Computed values

| crystal | space group | system | theory | remark | result | experimental value |
|---|---|---|---|---|---|---|
| CaAg | #63 | - | r2SCAN | - | energy below which phonons contribute half of the electrical resistivity at 77 K 8.3 meV | - |
| Ti4PN3 | #194 | - | r2SCAN | metallic, and in good metals electrons carry most of the heat | K/G 1.46; longitudinal wave speed c_L 9.62 km s⁻¹; transverse sound velocity 5.76 km s⁻¹; mean sound speed 6.37 km s⁻¹; Debye temperature θ_D 860 K; minimum phonon thermal conductivity 2.4 W/(m·K) | - |
| cesium tetrafluoroaluminate (CsAlF4) | #123 | - | LDA | - | E_f -3.64 eV/atom | - |
| Ti13Nb3 | #38 | - | r2SCAN | - | maximum ρλ over the transport axes 12.6 ×10⁻¹⁶ Ω m²; current spin polarization 3 % | - |
| TlGeRuO6 | P312 | - | r2SCAN | - | Ge 4p electron count per atom (filled states) 0.9; centroid of the occupied Ge 4p PDOS (E_VBM = 0) -5.07 eV; Ru 4d electron count per atom (filled states) 5.5; centroid of the occupied Ru 4d PDOS (E_VBM = 0) -4.04 eV; O 2p electron count per atom (filled states) 4.9; centroid of the occupied O 2p PDOS (E_VBM = 0) -3.23 eV | - |
| Sc5Ru3 | #123 | - | r2SCAN | - | shear modulus of elasticity 47.7 GPa; Young modulus 123 GPa; Poisson ratio (ν) 0.29; crystal density 5.80 g/cc; bulk modulus −V(∂P/∂V) 90.0 GPa; universal anisotropy index (5G_V/G_R + K_V/K_R − 6) 0.71 | - |
| Sr3La4O9 | #9 | - | r2SCAN shifted to the HSE06 gap | - | c-axis refractive index at 589 nm 2.01; refractive index n_b at 589 nm 2.03; index of refraction for 589 nm light polarized perpendicular to the bc-plane 2.03 | - |
| PdAgSn6 | P-1 | - | PET-OMat-S (machine-learned potential) | - | bulk modulus K 55 GPa | - |
| cubic cesium antimonide | - | - | r2SCAN+rVV10 | has imaginary modes | lowest phonon frequency ω_min (imaginary shown as negative) -19 cm^-1; largest phonon frequency in the Brillouin zone 94 cm^-1; maximum ω_LO(Γ) 94 cm^-1 | - |
| Mn3Ir | #194 | at 2 GPa | MS2 | - | computed band-gap energy 0.00 eV | Mn3Ir (L12 (AuCu3 type), Pm-3m) at ambient pressure: band gap 0 eV (metallic, no gap) |
| BaTiO3 (110) (P4mm) covered by Y2Ti2O7 (110) (Fd-3m) | - | - | r2SCAN+rVV10 | - | ideal work of separation (W_sep) 1.30 J/m^2; shortest interatomic distance across the interface 1.77 Å; interfacial dipole energy -0.06 eV | - |
| Ba4GeSiS8(010) | #26 | top layer Ba, then 2 S, from the bulk band edges | HSE06 | - | surface ionization potential 5.19 eV | - |
| ordered Ge0.5Si0.5S2 | #82 | - | r2SCAN | - | Frohlich constant for electrons 1.17; polaronic binding energy of a conduction electron 51 meV; polaron effective mass m*_p (electron) 1.2 mₑ; hole Fröhlich coupling constant 1.33; E_b (hole polaron) 58 meV; m_pol (holes) 1.7 mₑ | - |
| YScAg4 | #123 | - | r2SCAN | - | EFG tensor eigenvalue V_zz for Y 0.94 ×10²¹ V/m²; EFG asymmetry parameter η at the Y site 0.00; EFG tensor eigenvalue V_zz for Sc 0.40 ×10²¹ V/m²; EFG asymmetry parameter η at the Sc site 0.00; Sc quadrupolar coupling constant C_Q (absolute value) 2.14 MHz; Sc NQR frequency ν_NQR (highest line) 0.459 MHz | - |
| La5Pb3C | #193 | - | r2SCAN | - | crystal density 7.86 g/cc | - |
| TiIrPtNi | Pmmm | - | HSE06 | - | computed band-gap energy 0.00 eV | - |
| KIn2Sn2Cl7 | #44 | - | HSE06 | - | computed band-gap energy 2.43 eV | - |
| baddeleyite (zirconium dioxide) | - | Ta_{Zr}-Hf_{Zr} | HSE06 | - | complex binding energy for Fermi level at the host's own trapped hole's level (energy cost of separating the pair) 0.01 eV; complex binding energy for Fermi energy at mid-gap (energy cost of separating the pair) 0.01 eV; complex binding energy for Fermi energy at the conduction band edge (energy cost of separating the pair) 0.00 eV; complex binding energy for neutral pair from neutral constituents (energy cost of separating the pair) 0.00 eV | - |
| Cu2HgIn2S5 | #8 | V_{In} defect, Wyckoff position 2a at (0.79, 0, 0.81), chemical potentials most favourable to the defect | r2SCAN with HSE06 band edges | further charges may be stable | formation energy at the VBM for charge state -1 2.42 eV; formation energy at the VBM for charge state -2 2.58 eV; formation energy at the VBM for charge state -3 3.08 eV | - |
| film of Pd (111) on matlockite-type LaOBr (001) | - | - | r2SCAN+rVV10 with HSE06 band edges | - | Schottky barrier to the conduction band 1.90 eV | - |
| Ti6CO3N2(20-1) | #12 | top layer a half layer of O, then 3 Ti | r2SCAN | - | surface energy 1.73 J/m^2 | - |
| M'-terbium tantalate | - | - | r2SCAN | - | lattice vibrational free energy at 50 K 67 meV atom⁻¹; lattice vibrational free energy at 100 K 65 meV atom⁻¹; lattice vibrational free energy at 200 K 56 meV atom⁻¹; lattice vibrational free energy at 298 K 39 meV atom⁻¹; lattice vibrational free energy at 600 K -49 meV atom⁻¹; lattice vibrational free energy at 1000 K -221 meV atom⁻¹ | - |
| CdF4 | #12 | - | r2SCAN+rVV10 | - | volume per atom 13.1 Å³ per atom | - |
| HfRu2Te6 | #31 | - | r2SCAN+rVV10 | - | total magnetic moment per atom 0.00 μB per atom | - |
| Cd6S2SeTe3 | Cm | +1% biaxial strain in the (001) plane | r2SCAN | - | volume per atom 30.8 Å³ per atom | - |
| PbPa2O6 | #164 | - | r2SCAN | - | effective mass of holes in the a–b plane 1.6 mₑ; hole effective mass along the c axis 3.5 mₑ | - |
| RuPdPt2 | #123 | - | r2SCAN | - | maximum ρλ over the transport axes 8.40 ×10⁻¹⁶ Ω m² | - |
| Ba2MgBiSb | #36 | Al_{Mg} defect, at the allowed chemical potentials that minimize its formation energy | r2SCAN+rVV10 with HSE06 band edges | - | energy of defect formation with the Fermi level at the gap centre 0.33 eV | - |
| Ca4NF5 | #71 | 300 K | r2SCAN | - | frequency below which phonons contribute 50% of κ_L 97 cm^-1; frequency below which phonons contribute 90% of κ_L 267 cm^-1 | - |
| WTa5Ti2 | #115 | - | MACE-MPA-0 (machine-learned potential) | - | lowest ω_opt(Γ) (< 0 if imaginary) 48.35 cm^-1 | - |
| GaSb2Se | #12 | relaxed from C2/m | HSE06 | - | computed band-gap energy 0.67 eV | - |
| MgCdSeS | #156 | - | r2SCAN+rVV10 | without LO-TO splitting | highest-frequency Γ mode without LO–TO splitting 315 cm^-1 | - |